DFT results

| Compound | Space group | Functional | Result |
|---|---|---|---|
| SrCsH₃ | Pm3̄m | PET-OMat-S (machine-learned potential) | volume of the unit cell 116.7 Å³; number of atoms in the cell 5 |
| ZnNa₂B₂O₅ | P1̄ | r²SCAN | volume of the unit cell 239.6 Å³; number of atoms in the cell 20; volume per atom 11.98 Å³ |
| ZnCd₃S₃Te | R3m | LC-ωPBE | volume of the unit cell (hexagonal axes, 24 atoms) 601.6 Å³; volume per atom 25.07 Å³ |
| GaYSr | Cmcm | r²SCAN | volume of the unit cell (Z = 4) 410.8 Å³ |